First-principles data

MnRuAuAl (space group F-43m); r2SCAN+SOC (remark: another spin order may be lower); total magnetic moment per formula unit 4.88 μB
Ba2CaUO6 (space group #225); DFT-r2SCAN; total magnetic moment per formula unit 0.00 μB
MnF4 (space group #121); r2SCAN+U; total magnetic moment per formula unit 0.00 μB
CuGeF4 (space group C2/c); DFT-r2SCAN (remark: another spin order may be lower); total magnetic moment per formula unit 1.00 μB
wurtzite-derived Mg2PN3; r2SCAN+rVV10; total magnetic moment per formula unit 0.00 μB
LaCoSiP (space group #129); DFT-HSE06 (remark: another spin order may be lower); total magnetic moment per formula unit 0.59 μB
Os3GaSiP (space group #19); DFT-r2SCAN; total magnetic moment per formula unit 0.00 μB
Ca3LaPd4 (space group #38); DFT-r2SCAN; total magnetic moment per formula unit 0.00 μB
TlPd2Se3 (space group #166); r2SCAN+rVV10; total magnetic moment per formula unit 0.00 μB
Ca3Ti3Cu4 (space group Amm2); DFT-r2SCAN; total magnetic moment per formula unit 0.00 μB
Na2Rh (space group #225); optB88-vdW (remark: another spin order may be lower); total magnetic moment per formula unit 0.73 μB
ZnB3N3Te (space group #147); DFT-r2SCAN; total magnetic moment per formula unit 0.00 μB
Rb2Nb2F11 (space group I4/mmm); DFT-r2SCAN (remark: the magnetic order is undecided); total magnetic moment per formula unit 1.00 μB
TiNbFe4 (space group P-3m1); DFT-r2SCAN; total magnetic moment per formula unit 8.0 μB
HfNbPt2 (space group #38); DFT-r2SCAN; total magnetic moment per formula unit 0.66 μB
YPaAs2 (space group #166); DFT-r2SCAN; total magnetic moment per formula unit 0.00 μB